Task: estimate the DFT-r2SCAN result for Au₂Pt₂Mg₇ (space group Imm2, No. 44).
Answer: occupation n_5d per Pt atom 9.5, centre of gravity of the occupied Pt 5d states with respect to the Fermi energy -3.27 eV, occupation n_5d per Au atom 9.8 and centre of gravity of the occupied Au 5d states with respect to the Fermi energy -5.07 eV

Q: What does DFT-r2SCAN give for Ru₂SrGeN (space group Cmcm, No. 63)?
A: The occupation n_4d per Ru atom is 7.2, the centre of gravity of the occupied Ru 4d states with respect to the Fermi energy is -2.62 eV, the occupation n_4s per Ge atom is 1.4, the centre of gravity of the occupied Ge 4s states with respect to the Fermi energy is -9.35 eV, the occupation n_4p per Ge atom is 3.0 and the centre of gravity of the occupied Ge 4p states with respect to the Fermi energy is -3.42 eV.

Q: What does r2SCAN+rVV10 give for AcCaTlCl₆ (space group P3̄1c, No. 163)?
A: The occupation n_3p per Cl atom is 5.5 and the normalized first moment of the occupied Cl 3p projected density of states about the VBM is -1.79 eV.

Q: What does DFT-r2SCAN give for PdAgO₂ (space group Pmmm, No. 47)?
A: The occupation n_4d per Ag atom is 9.5, the centre of gravity of the occupied Ag 4d states with respect to the Fermi energy is -3.85 eV, the occupation n_4d per Pd atom is 8.4, the centre of gravity of the occupied Pd 4d states with respect to the Fermi energy is -2.69 eV, the occupation n_2p per O atom is 4.9 and the centre of gravity of the occupied O 2p states with respect to the Fermi energy is -4.58 eV.

Task: estimate the r2SCAN+U result for Mn₂Cm₂O₇ (space group Fd3̄m, No. 227).
Answer: occupation n_3d per Mn atom 4.8, centre of gravity of the occupied Mn 3d states with respect to the Fermi energy -4.86 eV, Cm 6d electron count per atom (filled states) 1.1, centroid of the occupied Cm 6d PDOS (EF = 0) -4.35 eV, Cm 5f electron count per atom (filled states) 7.1 and centroid of the occupied Cm 5f PDOS (EF = 0) -1.71 eV

Q: What does r2SCAN+rVV10 give for InBiSe₂ (space group C2/m, No. 12)?
A: The occupation n_5p per In atom is 1.6, the occupation n_4p per Se atom is 4.5 and the centre of gravity of the occupied Se 4p states with respect to the Fermi energy is -2.81 eV.

Q: What does DFT-r2SCAN give for Np₂Sb (space group P6₃/mmc, No. 194)?
A: The occupation n_6d per Np atom is 2.6, the occupation n_5f per Np atom is 4.4, the centre of gravity of the occupied Np 5f states with respect to the Fermi energy is -0.92 eV, the occupation n_5s per Sb atom is 1.4, the centre of gravity of the occupied Sb 5s states with respect to the Fermi energy is -9.01 eV and the occupation n_5p per Sb atom is 3.0.

Q: What does DFT-r2SCAN give for SnLi₄SiO₆ (space group C2, No. 5)?
A: The occupation n_5s per Sn atom is 0.6, the normalized first moment of the occupied Sn 5s projected density of states about the VBM is -6.22 eV, the occupation n_5p per Sn atom is 0.9, the normalized first moment of the occupied Sn 5p projected density of states about the VBM is -3.77 eV, the occupation n_3p per Si atom is 0.9 and the normalized first moment of the occupied Si 3p projected density of states about the VBM is -4.22 eV.

Q: What does DFT-r2SCAN give for Hf4Nb2Al3C3 (space group C2/c)?
A: The occupation n_5d per Hf atom is 3.0, the centre of gravity of the occupied Hf 5d states with respect to the Fermi energy is -2.78 eV, the occupation n_4d per Nb atom is 4.1, the centre of gravity of the occupied Nb 4d states with respect to the Fermi energy is -2.84 eV, the occupation n_3p per Al atom is 2.2 and the centre of gravity of the occupied Al 3p states with respect to the Fermi energy is -2.53 eV.

Task: estimate the DFT-r2SCAN result for MgBaSbF₇ (space group P2₁/c, No. 14).
Answer: occupation n_2p per F atom 5.7 and normalized first moment of the occupied F 2p projected density of states about the VBM -3.16 eV

Q: What does DFT-r2SCAN give for La2MgZn4Al3 (space group P-4m2)?
A: The occupation n_5d per La atom is 2.6, the centre of gravity of the occupied La 5d states with respect to the Fermi energy is -1.83 eV, the occupation n_4f per La atom is 0.1, the centre of gravity of the occupied La 4f states with respect to the Fermi energy is -1.41 eV, the occupation n_3d per Zn atom is 9.9 and the centre of gravity of the occupied Zn 3d states with respect to the Fermi energy is -7.39 eV.

Task: estimate the r2SCAN+rVV10 result for SnMnLa₂Se₅ (space group Cmc2₁, No. 36).
Answer: occupation n_5d per La atom 1.8, occupation n_4f per La atom 0.2, normalized first moment of the occupied La 4f projected density of states about the VBM -1.95 eV, occupation n_3d per Mn atom 5.4, normalized first moment of the occupied Mn 3d projected density of states about the VBM -3.01 eV and occupation n_5s per Sn atom 1.9

Q: What does r2SCAN+rVV10 give for NpPaRb₂Se₄ (space group P2/m, No. 10)?
A: The occupation n_4p per Rb atom is 6.0, the centre of gravity of the occupied Rb 4p states with respect to the Fermi energy is -12.61 eV, the occupation n_6d per Pa atom is 2.4, the occupation n_5f per Pa atom is 1.8, the centre of gravity of the occupied Pa 5f states with respect to the Fermi energy is -1.04 eV and the occupation n_6d per Np atom is 2.0.

Q: What does r2SCAN+rVV10 give for BiMoTi (space group Cmcm, No. 63)?
A: The occupation n_6p per Bi atom is 3.4 and the centre of gravity of the occupied Bi 6p states with respect to the Fermi energy is -2.89 eV.

Task: estimate the r2SCAN+rVV10 result for C₆H₁₁NO₃ (space group P2₁, No. 4).
Answer: occupation n_2p per N atom 3.2 and normalized first moment of the occupied N 2p projected density of states about the VBM -6.40 eV

Task: estimate the DFT-r2SCAN result for PtY₂Si (space group P2₁/m, No. 11).
Answer: occupation n_4d per Y atom 2.0, centre of gravity of the occupied Y 4d states with respect to the Fermi energy -2.47 eV, occupation n_5d per Pt atom 8.9, centre of gravity of the occupied Pt 5d states with respect to the Fermi energy -3.72 eV, occupation n_3p per Si atom 3.3 and centre of gravity of the occupied Si 3p states with respect to the Fermi energy -2.38 eV